DFT results

ErZrNi [Pnma, No. 62] by BEEF-vdW (remark: 4f levels left out) → theoretical bandgap 0.00 eV
full-Heusler Ru2TaAl by HSE06 → theoretical bandgap 0.44 eV